{"formula": "Hf2NbVN4", "sg": "Cm", "xc": "DFT (PBEsol)", "unit cell volume (16 atoms) [Å³]": 169.4}
{"formula": "PtPdSb4", "sg": "P4/mmm, #123", "xc": "PET-OMat-S (machine-learned potential)", "unit cell volume (Z = 1) [Å³]": 146.0}
{"formula": "MoGeSi", "sg": "Pnma, #62", "xc": "MACE-MPA-0 (machine-learned potential)", "unit cell volume [Å³]": 180.0, "number of formula units Z": 4}
{"formula": "Ti3Mo3Co7", "sg": "R3m", "xc": "DFT (PBEsol)", "unit cell volume (hexagonal axes, Z = 3) [Å³]": 478.8}
{"formula": "Ba2CuO3", "sg": "Immm", "xc": "DFT (PBEsol)", "volume of the unit cell (Z = 2) [Å³]": 200.8}
{"formula": "Y2ScInN4", "sg": "I-4m2", "xc": "PET-MAD-S 1.6 (machine-learned potential)", "volume of the conventional unit cell [Å³]": 214.4, "number of formula units Z": 2}
{"formula": "YCo2P2", "sg": "Fmmm, #69", "xc": "DFT (LDA)", "unit cell volume (Z = 4) [Å³]": 261.7}
{"formula": "ZrMoCN", "sg": "P3m1, #156", "xc": "vdW-DF-cx", "unit-cell volume [Å³]": 45.79, "number of atoms in the cell": 4}
{"formula": "La6AgIn5", "sg": "Cmmm", "xc": "DFT (r2SCAN)", "volume of the unit cell [Å³]": 736.8, "number of formula units Z": 2}
{"formula": "Pd6GaAl", "sg": "P4/mmm", "xc": "DFT (r2SCAN)", "volume of the conventional unit cell (8 atoms) [Å³]": 116.9}
{"formula": "BaFe4O7", "sg": "P-31c, #163", "xc": "r²SCAN+U", "unit-cell volume [Å³]": 319.4, "number of atoms in the cell": 24}
{"formula": "SrCrF4", "sg": "I4/mcm, #140", "xc": "hybrid DFT (HSE06)", "conventional cell volume [Å³]": 356.4, "number of atoms in the cell": 24}
{"formula": "ZrHfMo4N6", "sg": "P-3m1", "xc": "PW91", "unit cell volume [Å³]": 129.0, "number of formula units Z": 1}
{"formula": "Zn2Cd2HgSe5", "sg": "P3m1, #156", "xc": "PET-MAD-S 1.6 (machine-learned potential)", "cell volume [Å³]": 530.7, "number of formula units Z": 2}
{"formula": "Mg7In2", "sg": "P-31m, #162", "xc": "DFT (r2SCAN)", "unit cell volume (Z = 1) [Å³]": 205.6, "volume per atom [Å³]": 22.84}
{"formula": "MgZn3S4", "sg": "P-43m, #215", "xc": "SCAN", "unit cell volume [Å³]": 160.7, "number of atoms in the cell": 8}
{"formula": "TaWCrAsP2", "sg": "Cm, #8", "xc": "MACE-MPA-0 (machine-learned potential)", "conventional cell volume [Å³]": 354.8, "number of formula units Z": 4}
{"formula": "V5Mo2", "sg": "I4/mmm", "xc": "DFT (PBEsol)", "conventional cell volume (Z = 2) [Å³]": 190.6}
{"formula": "InGaAl2P3As", "sg": "Cm", "xc": "WC", "conventional cell volume [Å³]": 355.0, "number of atoms in the cell": 16}
{"formula": "CuAl3As2S2", "sg": "P-4m2, #115", "xc": "DFT (PBEsol)", "volume of the conventional unit cell [Å³]": 162.7, "number of formula units Z": 1, "volume per atom [Å³]": 20.34}
{"formula": "Al2CS", "sg": "P3m1", "xc": "PET-MAD-S 1.6+D3(BJ) (machine-learned potential)", "volume of the conventional unit cell [Å³]": 60.64, "number of atoms in the cell": 4}
{"formula": "triuranium silicide", "sg": "I4/mmm, #139", "xc": "DFT (r2SCAN)", "unit cell volume (Z = 4) [Å³]": 302.8}
{"formula": "Ni8Ge3Si5", "sg": "Cm, #8", "xc": "DFT (PBEsol)", "volume of the unit cell [Å³]": 393.9, "number of atoms in the cell": 32}
{"formula": "half-Heusler VFeSb", "xc": "DFT (PBEsol)", "unit-cell volume [Å³]": 187.4, "number of formula units Z": 4}
{"formula": "Mg3MnTe4", "sg": "P-3m1, #164", "xc": "DFT (r2SCAN)", "volume of the unit cell (Z = 1) [Å³]": 208.2}
{"formula": "cubic SrNbO3", "xc": "hybrid DFT (HSE06)", "unit-cell volume (5 atoms) [Å³]": 65.02, "volume per atom [Å³]": 13.00}
{"formula": "Cu6ZnO8", "sg": "Fm-3m, #225", "xc": "DFT (r2SCAN)", "unit cell volume [Å³]": 734.7, "number of atoms in the cell": 60, "volume per atom [Å³]": 12.25}
{"formula": "V2W2CN3", "sg": "Pmm2, #25", "xc": "DFT (PBEsol)", "unit cell volume (8 atoms) [Å³]": 74.88}
{"formula": "CaAl4SiN6", "sg": "P21", "xc": "DFT (r2SCAN)", "unit cell volume [Å³]": 266.4, "number of atoms in the cell": 24}
{"formula": "AlGaSb2", "sg": "P4/mmm, #123", "xc": "PBE+D3", "unit cell volume (4 atoms) [Å³]": 95.52}
{"formula": "SrRuO3", "sg": "P63mc", "xc": "MACE-MPA-0 (machine-learned potential)", "conventional cell volume (10 atoms) [Å³]": 140.9}
{"formula": "La2BiTe", "sg": "Cmme, #67", "xc": "DFT (PBEsol)", "cell volume V [Å³]": 1087, "number of formula units Z": 8}